Computed values

At the r2SCAN meta-GGA level, the Sr-Mg-In compound SrMg₄In₈ (I4/mmm, No. 139) shows an orbital-resolved DOS at E_F for Sr 4d (eV⁻¹ per Sr atom) of 0.37, an orbital-resolved DOS at E_F for In 5s (eV⁻¹ per In atom) of 0.13 and an orbital-resolved DOS at E_F for In 5p (eV⁻¹ per In atom) of 0.35.

According to r2SCAN meta-GGA, Sr2Pt6Ge3 (P-62m) has an orbital-resolved DOS at E_F for Sr 4d (eV⁻¹ per Sr atom) of 0.25, an orbital-resolved DOS at E_F for Pt 5d (eV⁻¹ per Pt atom) of 0.34, an orbital-resolved DOS at E_F for Ge 4s (eV⁻¹ per Ge atom) of 0.041 and an orbital-resolved DOS at E_F for Ge 4p (eV⁻¹ per Ge atom) of 0.40.

At the r²SCAN+rVV10 level, KCuPaSe4 (P21/m) shows an orbital-resolved DOS at E_F for Cu 3d (eV⁻¹ per Cu atom) of 0.070, an orbital-resolved DOS at E_F for Pa 6d (eV⁻¹ per Pa atom) of 0.030, an orbital-resolved DOS at E_F for Pa 5f (eV⁻¹ per Pa atom) of 0.38 and an orbital-resolved DOS at E_F for Se 4p (eV⁻¹ per Se atom) of 0.088.

According to r²SCAN+U, CaCr₃(BO₃)₄ (R32, No. 155) has an orbital-resolved DOS at E_F for Ca 3d (eV⁻¹ per Ca atom) of 0.022, an orbital-resolved DOS at E_F for Cr 3d (eV⁻¹ per Cr atom) of 0.87, an orbital-resolved DOS at E_F for B 2p (eV⁻¹ per B atom) of 0.012 and an orbital-resolved DOS at E_F for O 2p (eV⁻¹ per O atom) of 0.19.